DFT-r2SCAN gives H2MgO2 [Cm] a volume of the unit cell (Z = 4) of 154.9 Å³ and a volume per atom of 7.746 Å³.
DFT-HSE06 predicts that Sr2Hg2InGa5 [C2] has a cell volume of 471.3 Å³ and a number of formula units Z of 2.
AM05 gives CdPtNiZn [I-4m2] a unit cell volume (8 atoms) of 114.0 Å³.
r²SCAN+U gives Rb2ZnCrF6 [P4/mmm] a conventional cell volume (10 atoms) of 144.7 Å³.
MACE-MPA-0 (machine-learned potential) predicts that Zr5Ru4Ni [P4/mmm] has a conventional cell volume of 174.8 Å³ and a number of atoms in the cell of 10.
DFT-r2SCAN predicts that PtAlSi [Pnma] has a cell volume (Z = 4) of 195.2 Å³ and a volume per atom of 16.27 Å³.
r²SCAN+rVV10 predicts that BaSn2S5 [P1] has a unit-cell volume (Z = 1) of 220.5 Å³.
rVV10 predicts that C7H6ClNO4S [P-1] has a unit cell volume (40 atoms) of 432.5 Å³ and a volume per atom of 10.81 Å³.
DFT-r2SCAN predicts that LiPaO3 [Pnma] has a cell volume of 218.8 Å³ and a number of formula units Z of 4.
DFT-r2SCAN gives Sr2Be2RuO7 [P-42_1m] a cell volume V (24 atoms) of 310.3 Å³ and a volume per atom of 12.93 Å³.
DFT-r2SCAN predicts that double perovskite Ba2HoRuO6 has a volume of the unit cell of 578.8 Å³ and a number of atoms in the cell of 40.
DFT-r2SCAN predicts that Cu3Au-type PtCu3 has a volume of the conventional unit cell of 50.13 Å³ and a number of formula units Z of 1.